compound, symmetry, functional, bulk modulus K [GPa], experiment
rutile-type FeF₂, -, r2SCAN+U, 108, bulk modulus 100 GPa
Ta2NiGa3, P63/mmc, r²SCAN, 191, -